First-principles data

Crystal; Space group; System; Functional; Result; measured
ZnInAsSe; R3m; -; r2SCAN+rVV10, harmonic; "highest phonon by r2SCAN with dispersion forces 254 cm⁻¹; vibrational entropy at 298 K by r2SCAN with dispersion forces 151.6 J/(mol K); frequency of the most imaginary phonon by r2SCAN with dispersion forces (negative, or 0 if there is none) 0 cm⁻¹; root-mean-square displacement of In along one axis at 0 K by r2SCAN 0.0418 Å; mean force constant of In by r2SCAN 151 N/m; root-mean-square displacement of In along one axis at 298 K by r2SCAN with dispersion forces 0.1133 Å"; -
Ti₄O₅; I4/m; -; PBEsol+DMFT; electronic heat capacity coefficient γ 12.195 mJ/(mol K²); -
AgPdSbTe3; Pnma; -; r2SCAN+rVV10; "energy above hull 64 meV/atom; cohesive energy 3.16 eV/atom; states at Fermi level 0.15 per eV per atom; unenhanced Sommerfeld coefficient 2.16 mJ/(mol K²); density 7.48 g/cm³; formation energy with spin-orbit coupling -0.163 eV/atom"; -
SrMgGaSn2; I-4m2; -; r2SCAN meta-GGA; "energy above hull 85 meV/atom; cohesive energy 2.96 eV/atom; states at Fermi level 0.33 per eV per atom; unenhanced Sommerfeld coefficient 3.90 mJ/(mol K²); density 5.12 g/cm³; formation energy with spin-orbit coupling -0.386 eV/atom"; -
Ni₂PtGe₄; R-3m; -; r2SCAN meta-GGA; "energy above hull 27 meV/atom; cohesive energy 4.63 eV/atom; states at Fermi level 0.31 per eV per atom; unenhanced Sommerfeld coefficient 5.11 mJ/(mol K²); density 9.37 g/cm³; formation energy with spin-orbit coupling -0.262 eV/atom"; -
Ti₂S; P-3m1; in the Hf₂S lattice; PBEsol+DMFT; electronic heat capacity coefficient γ 5.166 mJ/(mol K²); -
ZrNi5Al4; P4/mmm; -; r2SCAN meta-GGA; "energy above hull 59 meV/atom; cohesive energy 4.93 eV/atom; states at Fermi level 0.57 per eV per atom; unenhanced Sommerfeld coefficient 13.5 mJ/(mol K²); density 6.51 g/cm³"; -
K6O2IBr; P4/mmm; -; r2SCAN+rVV10; "isochoric heat capacity (50 K) 121 J/(mol K); isochoric heat capacity (100 K) 184 J/(mol K); isochoric heat capacity (200 K) 227 J/(mol K); isochoric heat capacity (298 K) 238 J/(mol K); isochoric heat capacity (600 K) 247 J/(mol K); isochoric heat capacity (1000 K) 248 J/(mol K)"; -
SrCo₂C₂; I4/mmm; -; r2SCAN meta-GGA; "energy above hull 79 meV/atom; cohesive energy 5.31 eV/atom; states at Fermi level 0.23 per eV per atom; unenhanced Sommerfeld coefficient 2.70 mJ/(mol K²); density 6.22 g/cm³"; -
Zn₃RuO₅; Pmm2; -; PET-OMat, harmonic, at constant volume, on a structure that the potential relaxed and DFT didn't; harmonic heat capacity at 298 K by a learned potential 177.3 J/(mol K); -
Li₃CaCuTe₃; R3m; -; a learned potential, harmonic, at constant volume, on a structure that the potential relaxed and DFT didn't; harmonic heat capacity at 298 K by a learned potential 184.0 J/(mol K); -
WCl₄; P-1; -; r2SCAN+U+rVV10; "vibrational entropy (50 K) 25.0 J/(mol K); vibrational entropy (100 K) 63.0 J/(mol K); vibrational entropy (200 K) 125.0 J/(mol K); vibrational entropy (298 K) 169.0 J/(mol K); vibrational entropy (600 K) 252.5 J/(mol K); vibrational entropy (1000 K) 315.0 J/(mol K)"; WCl4 (C2/m): standard entropy 47.4 cal/(mol K) (298 K)
Fe₅Rh; C2/m; -; r2SCAN meta-GGA; "energy above hull 1 meV/atom; cohesive energy 4.90 eV/atom; states at Fermi level 0.44 per eV per atom; unenhanced Sommerfeld coefficient 6.18 mJ/(mol K²); density 8.61 g/cm³"; -
Ir₂CoZn; I-4m2; (100)-oriented surface, 9.2-Å-thick slab; PBEsol+DMFT; electronic heat capacity coefficient γ 22.728 mJ/(mol K²); -
LaRu₄P₁₂; Im-3; -; r2SCAN meta-GGA; "energy above hull 0.0 meV/atom; cohesive energy 4.88 eV/atom; states at Fermi level 0.26 per eV per atom; unenhanced Sommerfeld coefficient 10.5 mJ/(mol K²); density 5.75 g/cm³"; Sommerfeld coefficient 44.4 mJ/(mol K²) (specific heat)
SrTaTeO₆; P-31c; -; r2SCAN meta-GGA; "energy above hull 145 meV/atom; cohesive energy 5.57 eV/atom; states at Fermi level 0.40 per eV per atom; unenhanced Sommerfeld coefficient 8.46 mJ/(mol K²); density 6.10 g/cm³; formation energy with spin-orbit coupling -2.332 eV/atom"; -